barium indium protactinium oxide (Ba3In2PaO9) (space group P-3m1, no. 164) by r2SCAN → V/N 15.7 A^3/atom
intermetallic Sr2Pt2GaAl (space group Ibam, no. 72) by r2SCAN → formation enthalpy -0.90 eV/atom
rhombohedral Cs2O(0001) grown on cubic Mg2Sn(111) by r²SCAN+rVV10 → work of separation (WoS) 0.273 J/m^2, closest atomic contact across the interface 3.82 Å, interface dipole Δ -1.27 eV
cesium calcium copper sulfide (Cs2CaCu2S4) (space group C2/m, no. 12) by r2SCAN → electronic DOS in a window of about ±0.2 eV centered on the Fermi energy 0.742 states/eV per atom, G_Hill 17.70 GPa, Hill Young's modulus EH 44.62 GPa, VRH Poisson's ratio 0.260, isotropic aggregate VP 3.684 km s⁻¹, shear sound speed (polycrystalline) 2.097 km s⁻¹
CuAu I, (001) surface plane, terminated by half a layer of Au, with Cu beneath by r2SCAN → perpendicular relaxation of the outermost gold atoms away from the slab's central plane -0.29 Å
Ca2Cu15Ga2 (space group R-3m) by r2SCAN → imaginary dielectric function ε2 (interband only) at 3 eV 7.6, imaginary dielectric function ε2 (interband only) at 5 eV 4.8
CdAlSbS (space group R3m, no. 160) by r²SCAN+rVV10 → density 4.51 g/cm³, energy relative to the most stable decomposition products 36 meV per atom, cohesive energy of the solid 3.29 eV/atom
RbAuBr6 (space group P-1) by r²SCAN+rVV10 → effective mass of electrons 1.10 m_e